{"formula": "Se8V3W", "sg": "Cm, monoclinic", "case": "temperature: 300 K", "xc": "r2SCAN+rVV10", "median phonon group velocity (heat-carrying modes, κ_max direction) [km s⁻¹]": 2.2, "median relaxation time τ of the heat carriers in the direction of maximum thermal conductivity [ps]": 28}
{"formula": "BaCuCl3", "sg": "P21/c", "xc": "hybrid DFT (HSE06)", "calculated minimum direct energy gap [eV]": 4.48, "calculated band gap with SOC [eV]": 4.46}
{"formula": "Bi2Ra2Zn", "sg": "Ibam, orthorhombic", "xc": "r2SCAN+rVV10", "CBM effective mass [m_e]": 0.61}
{"formula": "Au6CuLa8Li", "sg": "Fmm2, orthorhombic", "xc": "BEEF-vdW", "remark": "doubtful: it includes the strain energy of another functional's geometry", "formation energy [eV per atom]": -0.61}
{"formula": "NiCu4", "sg": "I4/m", "case": "+2.4% biaxial strain in the (001) plane", "xc": "DFT-PBEsol", "lowest ω_opt(Γ) (< 0 if imaginary) [cm^-1]": 165.1}
{"formula": "Al5LaPt", "sg": "P4/mmm, tetragonal", "xc": "DFT (r2SCAN)", "R(450 nm) [%]": 53, "R(550 nm) [%]": 51, "R(633 nm) [%]": 51, "R(650 nm) [%]": 51}
{"formula": "AsH4P3Ra4", "sg": "R3m, rhombohedral", "xc": "DFT-PBEsol", "lowest ω_opt(Γ) (< 0 if imaginary) [cm^-1]": 39.75}
{"formula": "In0.5Ga0.5P/In0.0625Al0.875Ga0.0625P on GaAs(001)", "xc": "HSE06+SOC", "barrier height for electrons going from In0.5Ga0.5P to In0.0625Al0.875Ga0.0625P [eV]": -0.379, "barrier height for holes going from In0.5Ga0.5P to In0.0625Al0.875Ga0.0625P [eV]": 0.346, "calculated band gap E_g of In0.5Ga0.5P [eV]": 1.94, "calculated band gap E_g of In0.0625Al0.875Ga0.0625P [eV]": 1.91}
{"formula": "AsAuO4", "sg": "I-4, tetragonal", "xc": "DFT (r2SCAN)", "CBM effective mass [m_e]": 3.60}
{"formula": "Cs3O8RbTe2", "sg": "P-3m1, trigonal", "xc": "DFT (r2SCAN)", "n(Cs 5p) per atom summed over filled states": 6.0, "occupied Cs 5p band center relative to the valence band maximum [eV]": -5.73, "n(Rb 4p) per atom summed over filled states": 6.0, "occupied Rb 4p band center relative to the valence band maximum [eV]": -8.03, "n(Te 5s) per atom summed over filled states": 0.7, "occupied Te 5s band center relative to the valence band maximum [eV]": -7.43}
{"formula": "RbKCdO2", "sg": "I4mm", "case": "+3% biaxial strain in the (001) plane", "xc": "revTPSS", "E(ε) − E(0) [meV atom⁻¹]": 4.146, "average in-plane normal stress (+ tensile, − compressive) [GPa]": 1.004}
{"formula": "Ga2SeTe2", "sg": "Cc, monoclinic", "xc": "r2SCAN+rVV10", "elastic tensor component C11 [GPa]": 50.1, "elastic tensor component C12 [GPa]": 23.2, "elastic tensor component C13 [GPa]": 11.4, "elastic tensor component C22 [GPa]": 68.9, "elastic tensor component C23 [GPa]": 14.6, "elastic tensor component C33 [GPa]": 96.0}
{"formula": "LaPt2Ge2", "sg": "P4/nmm", "case": "no spin", "xc": "DFT (r2SCAN)", "volume [A^3/atom]": 19.5}
{"formula": "Au3Cu2Pd2", "sg": "C2/m, monoclinic", "xc": "DFT (r2SCAN)", "R(450 nm) [%]": 52, "R(550 nm) [%]": 58, "R(633 nm) [%]": 62, "R(650 nm) [%]": 62}
{"formula": "GaInO4Zn", "sg": "P2/m, monoclinic", "case": "Zn_Ga-Sn_In associate, alloy in an ordered configuration", "xc": "hybrid DFT (HSE06)", "E_b for (Sn_In-Zn_Ga)^{•} formed from Sn_In^{•} + Zn_Ga^{×} (energy cost of separating the pair) [eV]": 0.07, "E_b for (Sn_In-Zn_Ga)^{×} formed from Sn_In^{•} + Zn_Ga′ (energy cost of separating the pair) [eV]": 0.32}
{"formula": "Ba3Bi2F", "sg": "Cmcm, orthorhombic", "xc": "r2SCAN+rVV10", "Im ε_inter at ħω = 3 eV": 7.9, "Im ε_inter at ħω = 5 eV": 5.6}